Simulation summary

When MnIn$_2$ [P4/mmm] is calculated with PET-OMat-S (machine-learned potential), the cell volume V is 60.49 Å³ and the number of atoms in the cell is 3.
We ran PBEsol on wurtzite BP and found that its volume of the unit cell is 46.18 Å³ and its number of formula units Z is 2.
We ran OFR2 on Sr$_2$MgAg [P4mm] and found that its cell volume V is 130.5 Å³ and its number of formula units Z is 1.
We ran TM on YAsO3 [R3m] and found that its unit-cell volume (hexagonal axes) is 257.7 Å³ and its number of formula units Z is 3.
We ran PBEsol on Na$_2$InFeO$_4$ [P2/m] and found that its volume of the unit cell is 92.14 Å³, its number of atoms in the cell is 8 and its volume per atom is 11.52 Å³.
When BaO [F$\bar{4}$3m] is calculated with PBEsol, the unit-cell volume (Z = 4) is 201.3 Å³ and the volume per atom is 25.16 Å³.
When BeCu2GeTe4 [I-4] is calculated with HSE06, the unit cell volume (Z = 2) is 410.3 Å³ and the volume per atom is 25.64 Å³.
We ran r²SCAN+rVV10 on Eu$_3$PbO [Pm$\bar{3}$m] and found that its conventional cell volume (5 atoms) is 124.7 Å³.
We ran PET-OMAD-S (machine-learned potential) on TaNbP$_2$ [P$\bar{6}$m2] and found that its volume of the unit cell is 61.95 Å³ and its number of formula units Z is 1.
We ran PBEsol on SrPtCuAs$_2$ [P4/nmm] and found that its conventional cell volume is 190.5 Å³ and its number of atoms in the cell is 10.
When Ba$_3$Ta$_3$O$_{10}$ [Cmcm] is calculated with r2SCAN, the conventional cell volume is 933.8 Å³ and the number of atoms in the cell is 64.
We ran MACE-MPA-0 (machine-learned potential) on pyrochlore Bi$_2$Sn$_2$O$_7$ [Fd$\bar{3}$m] and found that its cell volume V (Z = 8) is 1229 Å³.
We ran PET-OMat-S (machine-learned potential) on Ta4C2SiGe [P-6m2] and found that its volume of the conventional unit cell (8 atoms) is 112.4 Å³.
When ZnY$_2$GeN$_4$ [I$\bar{4}$2m] is calculated with r2SCAN, the cell volume (Z = 2) is 236.1 Å³.
We ran HSE06 on CsCdAlP$_2$ [C2/m] and found that its unit-cell volume is 567.3 Å³ and its number of atoms in the cell is 20.
When Ta2NbB4 [Immm] is calculated with PBE, the cell volume (14 atoms) is 146.4 Å³ and the volume per atom is 10.46 Å³.
We ran SCAN on PtCu [P6$_3$/mmc] and found that its unit cell volume is 58.74 Å³ and its number of formula units Z is 2.
We ran r2SCAN on ScAu$_3$ [I4/mmm] and found that its unit cell volume is 143.7 Å³ and its number of atoms in the cell is 8.
We ran HSE12s+SOC on ZrNiAgAl [P-3m1] and found that its volume of the conventional unit cell (Z = 2) is 131.8 Å³.
We ran r2SCAN on InAlO$_3$ [R3c] and found that its conventional cell volume (hexagonal axes) is 305.2 Å³ and its number of formula units Z is 6.
When CaCo$_2$As$_2$ [I4/mmm] is calculated with SevenNet-l3i5 (machine-learned potential), the volume of the unit cell is 166.5 Å³, the number of atoms in the cell is 10 and the volume per atom is 16.65 Å³.
When TiCrV2O8 [C2/m] is calculated with LDA (remark: doubtful), the unit cell volume is 264.9 Å³, the number of atoms in the cell is 24 and the volume per atom is 11.04 Å³.
When AgO [P4$_2$/mmc] is calculated with LDA, the cell volume V (4 atoms) is 55.81 Å³.
When K2AcLaS4 [P2/m] is calculated with SOGGA, the conventional cell volume (Z = 1) is 231.6 Å³.
When spinel AgIn$_5$S$_8$ is calculated with r2SCAN, the unit cell volume is 1288 Å³, the number of atoms in the cell is 56 and the volume per atom is 23.00 Å³.
When TaGeSb [P4/nmm] is calculated with vdW-DF-cx, the conventional cell volume is 113.3 Å³ and the number of atoms in the cell is 6.
We ran CHGNet 0.3.0 (machine-learned potential) on Pd$_4$ZnO$_8$ [R$\bar{3}$m] and found that its unit cell volume (hexagonal axes, 39 atoms) is 492.9 Å³.
When HfZr2C [R-3m] is calculated with r2SCAN, the volume of the conventional unit cell (hexagonal axes, Z = 3) is 223.2 Å³ and the volume per atom is 18.60 Å³.
When LiFeS2O8 [C2/m] is calculated with MACE-MPA-0 (machine-learned potential), the unit cell volume (24 atoms) is 300.1 Å³.
We ran r²SCAN+rVV10 on Ti5Ir3 [P4/mmm] and found that its volume of the unit cell is 120.1 Å³ and its number of formula units Z is 1.
We ran optB86b-vdW on ZrNF [Pmmn] and found that its unit cell volume (6 atoms) is 77.82 Å³.
We ran mBEEF on FrBiBr$_6$ [R$\bar{3}$] and found that its volume of the unit cell (hexagonal axes) is 956.8 Å³ and its number of formula units Z is 3.